First-principles data

## AgNaSiF₆ (Immm, #71)
r²SCAN results
cell volume (18 atoms): 285.8 Å³